Computed values

PET-OMat-S (machine-learned potential) gives tetragonal Cr3Co4 in I4/mmm (remark: doubtful: it relaxed to a cell whose proportions differ from the given one's by over 8%) a volume of the unit cell of 155.9 Å³ and a number of formula units Z of 2.
PET-OMat-S+D3(BJ) (machine-learned potential) gives K2TaSBr5 in I4mm a unit cell volume of 546.9 Å³ and a number of formula units Z of 2.
r²SCAN gives tetragonal ordered In0.25Al0.75N in I-42m a cell volume V (16 atoms) of 184.2 Å³.
r²SCAN gives Zr4Fe4Ge7 in I4/mmm a volume of the unit cell (60 atoms) of 942.6 Å³.
GGA-PBEsol gives tetragonal BaAl5Si2 in P4/mmm a volume of the conventional unit cell (8 atoms) of 163.8 Å³.
r2SCANh predicts that triclinic ThWO5 in P-1 has a volume of the unit cell (14 atoms) of 189.3 Å³.
optB88-vdW predicts that monoclinic Sr2SnSiGe in Pm has a cell volume V of 143.3 Å³ and a number of atoms in the cell of 5.
GFN1-xTB (tight binding) gives AlB3P4 in Imm2 a cell volume (Z = 2) of 300.6 Å³.